* Sn5Sb (Cm, #8): PET-OMAD-S (machine-learned potential) conventional cell volume 324.9 Å³, number of formula units Z 2
* Mg2ScSbO6 (R3, #146): r2SCAN unit-cell volume (hexagonal axes) 329.4 Å³, number of atoms in the cell 30